* CaRhAs (P2₁3, No. 198): DFT (r2SCAN) unit-cell volume 258.1 Å³, number of atoms in the cell 12, volume per atom 21.51 Å³
* CaZn₄O₅ (I4/mmm, No. 139): DFT (r2SCAN) unit-cell volume (20 atoms) 211.9 Å³
* Nb₄Mo₂Al₃C₃ (C2/c, No. 15): DFT (r2SCAN) unit-cell volume 674.9 Å³, number of atoms in the cell 48
* Sc₄AgZn₃ (P4/mmm, No. 123): DFT (r2SCAN) unit-cell volume (Z = 1) 150.6 Å³
* nickel monoaluminide (R-3m, No. 166): DFT (r2SCAN) unit-cell volume (hexagonal axes) 73.23 Å³, number of formula units Z 3, volume per atom 12.20 Å³
* SrPd2Zn2 (I4/mmm): DFT (r2SCAN) unit-cell volume (20 atoms) 393.6 Å³, volume per atom 19.68 Å³
* Mn₃H₁₃P₇O₁₇ (P1, No. 1): r²SCAN+U+rVV10 unit-cell volume 951.2 Å³, number of atoms in the cell 80
* MgSc₂Zr (P4/mmm, No. 123): PET-MAD-S 1.6 (machine-learned potential) unit-cell volume 96.13 Å³, number of formula units Z 1
* Ti₅WRu₄ (P4/mmm, No. 123): DFT (r2SCAN) unit-cell volume (Z = 1) 147.6 Å³
* CsLiMgS2 (I-4m2): DFT (r2SCAN) unit-cell volume 249.0 Å³, number of formula units Z 2
* Ta3Mo2B2 (Cmmm): DFT (r2SCAN) unit-cell volume 188.6 Å³, number of formula units Z 2
* Ga₆AlBi₇ (R3m, No. 160): PET-MAD-S 1.6 (machine-learned potential) unit-cell volume (hexagonal axes, 42 atoms) 1350 Å³
* Pa₂O₃N (P-4m2, No. 115): DFT-PBE unit-cell volume (Z = 1) 80.52 Å³, volume per atom 13.42 Å³
* YSc₂AlC (P4/mmm, No. 123): DFT (r2SCAN) unit-cell volume 99.80 Å³, number of atoms in the cell 5
* Cs₃Ga₃C₁₆ (P6/mmm, No. 191): r²SCAN+rVV10 unit-cell volume (22 atoms) 383.7 Å³
* Nb₂CoIr (P4/mmm, No. 123): DFT (LDA) unit-cell volume (4 atoms) 57.42 Å³
* CdInON (Pca21): DFT (r2SCAN) unit-cell volume 255.2 Å³, number of formula units Z 4
* tricopper silicide (I4/mmm, No. 139): DFT (r2SCAN) unit-cell volume 92.72 Å³, number of formula units Z 2
* Cu2ZnSnSeTe3 (Cm): vdW-DF2 unit-cell volume 497.2 Å³, number of atoms in the cell 16
* ZrFeP (P-62m, No. 189): DFT-PBE unit-cell volume 128.5 Å³, number of formula units Z 3
* Li₂Hf₂IrPtAlSn (R3m, No. 160): DFT (r2SCAN) unit-cell volume (hexagonal axes, 24 atoms) 385.2 Å³, volume per atom 16.05 Å³
* β-TeVO₄: PBE+U unit-cell volume 318.5 Å³, number of formula units Z 4
* Ga₈Al₇BiAs₁₆ (I-42m, No. 121): hybrid DFT (HSE06) unit-cell volume (64 atoms) 1516 Å³
* M-carbon (C) (C2/m, No. 12): Tersoff (force field) unit-cell volume 97.18 Å³, number of atoms in the cell 16, volume per atom 6.074 Å³